* YFeSc2O6 [P-1, no. 2]: r²SCAN+U conventional cell volume 488.0 Å³, number of formula units Z 4, volume per atom 12.20 Å³
* Na2AlScTe4 [P2/m, no. 10]: PET-OMat-S (machine-learned potential) conventional cell volume (Z = 1) 229.9 Å³, volume per atom 28.74 Å³
* Al2NP [R3m, no. 160]: rev-vdW-DF2 conventional cell volume (hexagonal axes) 183.3 Å³, number of atoms in the cell 12, volume per atom 15.28 Å³
* HfNi2Ge2 [I4/mmm, no. 139]: r²SCAN conventional cell volume (10 atoms) 144.4 Å³
* SrLu2ThO6 [P-3m1, no. 164]: r²SCAN conventional cell volume (Z = 1) 142.9 Å³
* Mn3CoNi4 [P4/mmm, no. 123]: GGA-PBEsol conventional cell volume 83.91 Å³, number of atoms in the cell 8
* NbPd2 [Immm, no. 71]: GGA-PBEsol conventional cell volume 91.38 Å³, number of atoms in the cell 6, volume per atom 15.23 Å³
* Ti4IrCu [P4/mmm, no. 123]: optB88-vdW conventional cell volume (6 atoms) 92.68 Å³